Computed values

When monoclinic Ga2BP3 (Cm) is calculated with PET-OMat-S (machine-learned potential) (remark: without LO-TO splitting), the highest Γ-point phonon frequency is 659 1/cm.
We ran r²SCAN on tetragonal HgAg2I4 (I-42m) (remark: without LO-TO splitting) and found that its highest Γ-point phonon frequency is 119 1/cm.